r²SCAN+rVV10 predicts that AlY3Te4Se2 (space group No. 36) has a total magnetic moment of 0.00 μB per formula unit.

DFT (r2SCAN) gives Al12Fe4Mg5Y5Si6 (space group No. 123) a total spin moment of 0.00 μB per formula unit.

DFT (r2SCAN) gives MnZnTe2 (manganese zinc telluride) (space group No. 115) a magnetic moment of 0.00 μB per formula unit.

DFT (PBEsol) gives U2O2Te (space group No. 139) a magnetic moment of 5.94 μB per formula unit.

HISS gives the Sc-Co-Pb compound Sc2CoPb (space group No. 123) (remark: doubtful; another spin order may be lower) a magnetic moment per formula unit of 0.71 μB.

MS-PBEl gives FeRu4In5 (space group P4/mmm) (remark: another spin order may be lower) a magnetic moment of 2.74 μB/formula unit.

SOGGA gives ThMn12-type Fe12La a total magnetic moment per formula unit of 27.31 μB.

rev-vdW-DF2 gives α-germanium selenide (space group No. 62) a magnetic moment of 0.00 μB per formula unit.

DFT (r2SCAN) gives BeGa2O4 (beryllium gallium oxide) (space group No. 148) a magnetic moment of 0.00 μB/formula unit.

BEEF-vdW gives Fe3GaSb2 (iron gallium antimonide) (space group No. 191) a net moment of 0.00 μB/formula unit.

optB86b-vdW gives LaInS2 (lanthanum indium sulfide) (space group No. 141) a total spin moment per formula unit of 0.00 μB.

HSEsol predicts that U2N2Te (space group No. 139) has a magnetic moment of 4.0 μB per formula unit.

rVV10 gives NdTe3 (space group Cmcm) (remark: other calculations of this phase find no net moment) a magnetic moment of 3.02 μB/formula unit.

DFT (r2SCAN) gives potassium niobate (KNbO3) (space group No. 62) a total spin moment of 0.00 μB per formula unit.

DFT (r2SCAN) gives Mn2PtAuSb2 (manganese platinum gold antimonide) (space group No. 160) a total spin moment of 9.1 μB/formula unit.

DFT (r2SCAN) gives aluminum vanadate (AlVO4) (space group No. 63) a magnetic moment per formula unit of 0.00 μB.

r²SCAN+rVV10 gives NiCoCrNbO6 (space group R-3) (remark: the magnetic order is undecided) a total magnetic moment of 4.0 μB per formula unit.

DFT (r2SCAN) gives Li5ON (space group No. 44) a magnetic moment of 0.00 μB/formula unit.

DFT (r2SCAN) gives FeRhO4H2 (space group No. 14) a magnetic moment of 0.00 μB per formula unit.

DFT (r2SCAN) predicts that BaReO3 (barium rhenium oxide) (space group No. 194) has a magnetic moment of 0.00 μB/formula unit.

MS1 gives Co2Pt4AuNi (space group P4mm) (remark: another spin order may be lower) a magnetic moment of 6.25 μB per formula unit.

PBE+U gives PbFe2Sb3O8 (space group No. 40) (remark: another spin order may be lower) a magnetic moment per formula unit of 0.99 μB.

hybrid DFT (HSE06) gives Cs4U3Mo3O20 (cesium uranium molybdenum oxide) (space group No. 1) a magnetic moment per formula unit of 0.00 μB.

DFT (r2SCAN) predicts that Ni12In2AlTe2 (nickel indium aluminum telluride) (space group No. 107) (remark: the magnetic order is undecided) has a net magnetic moment of 1.81 μB/formula unit.

r²SCAN+U+rVV10 gives cubic CsMnF3 (space group Pm-3m) a total magnetization per formula unit of 0.00 μ_B.

DFT (r2SCAN) predicts that Ti4AlSe4S4 (space group No. 216) has a net moment of 0.00 μB/formula unit.

r²SCAN+U predicts that CaInUCl6 (calcium indium uranium chloride) (space group No. 163) has a total spin moment of 3.00 μB/formula unit.

HSE06+D3 predicts that Sc2TeS2 (space group P-3m1) has a magnetic moment of 0.00 μB/formula unit.

DFT (r2SCAN) gives CdZr4N3 (cadmium zirconium nitride) (space group No. 194) a magnetic moment of 0.00 μB per formula unit.

DFT (LDA) predicts that the Mn-Ir compound MnIr8 (space group No. 139) has a total magnetization per formula unit of 1.27 μ_B.

rev-vdW-DF2 predicts that LiZnO (space group R-3m) has a net magnetic moment of 0.00 μB/formula unit.

LDA+U predicts that manganese(II) oxide (MnO) (space group No. 36) has a total spin moment per formula unit of 0.00 μB.